Calculated properties

HSE06 gives trigonal Rb₃HgNp₂O₉ (P3̄m1) a computed E_gap of 2.47 eV.

r2SCAN predicts that tetragonal Y₃TaPd₁₂ (P4/mmm) has a Fermi-level DOS projected onto Y 4d orbitals (per eV per Y atom) of 0.22, a Fermi-level DOS projected onto Ta 5d orbitals (per eV per Ta atom) of 0.39 and a Fermi-level DOS projected onto Pd 4d orbitals (per eV per Pd atom) of 0.053.

r2SCAN predicts that the CsCl-type ZrPd (111) surface (Pd-terminated, with Zr beneath and, on the other side, Zr-terminated, with Pd beneath) has a γ_avg of 1.60 J/m² and a half the trace of the mean surface stress tensor (tensile positive) of 2.1 N/m.

r2SCAN predicts that LaMgNiSn2 (P4/nmm) has a bulk modulus B0 of 73 GPa.

r2SCAN predicts that monoclinic HfZrTiPd₄As₄ (Pm) has a density of states at the Fermi level with spin-orbit coupling of 0.14 per eV per atom.

r2SCAN gives Li2HfTiIr2GeSi (R3m) (temperature: 300) a κL along the highest-κ direction at 300 K (r2SCAN, BTE) of 10.71 W m-1 K-1, a direction-averaged phonon thermal conductivity of the isotopically pure crystal at 300 K from the Boltzmann transport equation with r2SCAN of 10.25 W m-1 K-1, a r2SCAN BTE 4ph share of heat-carrying phonon scattering at T = 300 K of 4.3 %, a phonon MFP at 50% of cumulative κL at 300 K from the Boltzmann transport equation with r2SCAN of 59.5 nm, a lattice thermal conductivity along the a axis at 300 K from the Boltzmann transport equation with r2SCAN of 10.71 W m-1 K-1 and a κ_lat,b (300 K, BTE, r2SCAN) of 10.71 W m-1 K-1.

r2SCAN predicts that tetragonal Mg₂HgCdS₄ (I4̄2m) (evaluated at temperature T = 300 K) has a cubic-to-harmonic force ratio in percent at classical thermal displacements of 24, a percentage share of four-phonon interactions in the scattering of heat-conducting phonons of 23 and a percentage contribution of tunneling to thermal conductivity of 3.

r2SCAN + SOC gives Ra3V2S8 (R-3m) a valence-band spin splitting of 0.00 meV, a k-linear spin-splitting coefficient of the valence band of 0.00 eV Å, a spin-orbit-induced spin splitting in the conduction band of 0.00 meV and a conduction-band spin-splitting constant α of 0.00 eV Å.

r2SCAN predicts that tetragonal Ba₂NiPtN (P4/mmm) has a Ni NQCC (absolute value) of 12.2 MHz, a highest pure quadrupole resonance frequency of nickel of 6.11 MHz, a principal EFG component Vzz at the N site of -2.38 ×10²¹ V/m², a N-site field-gradient asymmetry parameter of 0.00, a N NQCC (absolute value) of 1.18 MHz and a highest pure quadrupole resonance frequency of nitrogen of 0.884 MHz.

r2SCAN+rVV10 with HSE06 band edges gives the Br_Se defect in orthorhombic GeSe a charge-state transition level (+1/-1) referenced to the VBM of 1.22 eV and a charge-state transition level (+1/-1) under the CBM of 0.14 eV.

r2SCAN predicts that monoclinic Er₂Fe₁₂P₇ (Pm) (remark: 4f moments left out) has a slope of ln(magnetic moment) vs. ln(volume) of 2.27 and a bulk modulus under hydrostatic loading of 122 GPa.

r2SCAN+rVV10 gives R-3m Sb(0001) on Pnma LaFeO3(110) a d_min (film–substrate) of 2.14 Å and an interface dipole barrier of 0.43 eV.

TASK predicts that MnCo2Al (Fm-3m) (+0.75% biaxial strain in the (001) plane) has a computed E_gap of 0.00 eV.

WC predicts that K2HfH6 (P-62m) has a V/N of 12.2 Å³ per atom.

r2SCAN predicts that orthorhombic Cr₃NiB₃ (Cmcm) has a ⟨q_Bader⟩(Cr) of 0.90 e, a ⟨q_Bader⟩(Ni) of -0.39 e and a ⟨q_Bader⟩(B) of -0.77 e.

r2SCAN gives orthorhombic Y₃Ir₂Ge₃ (Cmcm) a ρ × λ (worst axis) of 35.9 ×10⁻¹⁶ Ω m².

r2SCAN+U gives monoclinic Mn₂HfF₈ (C2/m) an electron band mass of 0.63 m₀.

r2SCAN gives monoclinic K₃Ca₂NbO₆ (C2/m) an electron DOS effective mass of 1.7 m₀, an effective conduction band density of states (300 K) of 5.5e+19 per cm³, a ΔE to next CB of 0.27 eV, a hole eff. mass of 4.7 m₀, a mh* (DOS) of 13 m₀ and a valence band effective density of states Nv at 300 K of 1.2e+21 per cm³.

SCAN+rVV10 gives the tetragonal FePt₂Ga (100) surface (I4/mmm) (d_slab = 7.8 Å) a computed E_gap of 0.00 eV.

r2SCAN predicts that tetragonal YAgOTe (P4/nmm) has a V/N of 20.4 Å³ per atom.

PBEsol gives orthorhombic SbGa₂NAs₂ (Imm2) a lowest zone-center optical phonon frequency (negative if imaginary) of -32.80 1/cm.

r2SCAN gives L21 CeAu₂In a modulus of the Ce atomic spin moment with SO coupling of 0.89 Bohr magnetons.

r2SCAN gives rhombohedral SrNiAuCd (R3m) a computed E_gap of 0.00 eV.

r2SCAN+rVV10 shifted to the HSE06 gap gives orthorhombic LiBaTmTe₃ (Cmcm) (remark: 4f levels left out) a computed energy difference ΔE (absorption onset minus band gap) of 0.66 eV, a lowest photon energy with direct absorption coefficient α_dir ≥ 10 μm⁻¹ of 3.14 eV, an optical absorption coefficient for vertical transitions at a wavelength of 589 nm of 0.066 per μm and an ideal solar cell efficiency for a 0.5 μm thick absorber with direct absorption only of 12.4 %.

r2SCAN predicts that LaMgPd6 (P4/mmm) has a Fermi-level DOS projected onto La 5d orbitals (per eV per La atom) of 0.64, a Fermi-level DOS projected onto La 4f orbitals (per eV per La atom) of 0.032 and a Fermi-level DOS projected onto Pd 4d orbitals (per eV per Pd atom) of 0.60.

r2SCAN predicts that tetragonal WPt₁₂In₃ (P4/mmm) has a closest Pt–Pt contact distance of 2.73 Å, a nearest-neighbour bond length d(W–Pt) of 2.73 Å and a nearest-neighbour bond length d(Pt–In) of 2.80 Å.

PBEsol+DMFT at 600 K gives cubic MgCdFe₄O₈ (F4̄3m) a fraction of states at the poorer edge of the gap from a single magnetic species in dynamical mean-field theory of 42 %.

r2SCAN+rVV10 predicts that orthorhombic K₂GaI₃ (Immm) has an effective mass of electrons along the crystallographic b axis of 0.15 m₀, an electron effective mass along a of 2.4 m₀ and a conduction-band effective mass along c of 16 m₀.

r2SCAN+SOC predicts that tetragonal LaEr₂In (P4/mmm) has a maximum atom-resolved spin moment of 2.745 Bohr magnetons and a maximum absolute local orbital moment of 1.055 Bohr magnetons.

HSE06 gives the (110) surface of LaY3O6 (Ia-3) (ending in YO over O and Y2O2, from the bulk band edges) a surface electron affinity χ of 0.27 eV.

r2SCAN with HSE06 band edges gives the V_S defect in hexagonal Na₆MgS₄ (P6₃mc) (2b site at fractional coordinates 1/3, 2/3, 0.06, optimal growth conditions for forming this defect) (remark: further charges may be stable) a defect formation energy with EF halfway between the VBM and CBM of 0.22 eV.

r2SCAN predicts that Ta2Ni3Pd4 (C2/m) has a V/N of 13.8 Å³ per atom.